Simulation summary

Zr4TiN5 (#87) by PET-MAD, by thermodynamic integration => melting temperature from a universal interatomic potential 3295 K, heat of fusion by a universal potential 543 kJ/mol, ΔV/V on melting (uMLIP) 20.2 %
Sc2SnN (#166) by r²SCAN => E above hull 48 meV per atom, cohesive energy (E_coh) 5.42 eV per atom, density of states at the Fermi energy 0.27 per eV per atom, bare Sommerfeld coefficient 2.52 mJ/(mol K²), density ρ 5.44 g/cc, ΔEf with SOC -1.389 eV per atom
La10Al5Br4 (I4/mcm) by r²SCAN+rVV10 => E above hull 0.0 meV per atom, cohesive energy (E_coh) 4.47 eV per atom, density of states at the Fermi energy 0.50 per eV per atom, bare Sommerfeld coefficient 22.6 mJ/(mol K²), density ρ 5.46 g/cc
HfNiCu4 (F-43m) by r²SCAN => E above hull 42 meV per atom, cohesive energy (E_coh) 4.59 eV per atom, density of states at the Fermi energy 0.36 per eV per atom, bare Sommerfeld coefficient 5.04 mJ/(mol K²), density ρ 10.64 g/cc, ΔEf with SOC -0.159 eV per atom